crystal & symmetry & theory & magnetic moment [μB/formula unit] \\
\hline
Ag3AsSe4 & Pmn21 & r2SCAN meta-GGA & 0.00 \\